CoNiHg2 [#123] by PBEsol (remark: not the ground state; doubtful: it relaxed to a cell whose proportions differ from the given one's by over 8%) => lowest q = 0 optical phonon frequency ν_opt (minus sign if imaginary) 88.62 cm^-1
ZrNiBN [#129] by r2SCAN => unsigned quadrupole coupling constant (QCC) of Ni 5.69 MHz, highest pure quadrupole resonance frequency of nickel 2.85 MHz, EFG tensor eigenvalue Vzz for B -0.83 ×10²¹ V/m², ηQ(B) 0.00, unsigned quadrupole coupling constant (QCC) of B 0.811 MHz, highest pure quadrupole resonance frequency of boron 0.406 MHz
AuSeO3 [#2], (001) slab, outermost layer a half-occupied layer of Au, subsurface O by r2SCAN+rVV10 => surface formation energy 0.40 J m-2
HfZrPd2Cu2Al2 [#115], neutral Hf vacancy defect, 32-atom supercell by PBEsol => mean density of states in a window of roughly ±0.4 eV centred on EF 0.491 states/eV per atom
C2Cl4N3P [#63], ε_biax = +1% in the (001) plane by SCAN+rVV10 => hole effective mass (harmonic mean over directions) 2.306 m_e
WMo2Ge3Si3 [Cm], neutral Mo vacancy (next to 6 Ge and 4 Si), 27-atom cell by HSE06 => mean density of states in a window of roughly ±0.4 eV centred on EF 0.117 states/eV per atom
Zn3BeS4 [R3m], temperature: 300 by PBEsol => lattice thermal conductivity along the most conductive direction at 300 K from the Boltzmann transport equation with PBEsol 22.38 W m-1 K-1, average lattice thermal conductivity of the isotopically pure crystal at 300 K (BTE, PBEsol) 22.88 W m-1 K-1, PBEsol-BTE ratio of four-phonon to total scattering for heat-transporting modes at T = 300 K 13.9 %, phonon mean free path at 50% cumulative lattice thermal conductivity at 300 K (BTE, PBEsol) 204.8 nm, phonon thermal conductivity in the a direction at 300 K from the BTE with PBEsol force constants 22.38 W m-1 K-1, lattice thermal conductivity along the b axis at 300 K from the Boltzmann transport equation with PBEsol 22.38 W m-1 K-1
LiCd2GaS4 [#121], ε_biax = -3% in the (001) plane by HSE06 => V/N 22.3 Å³ per atom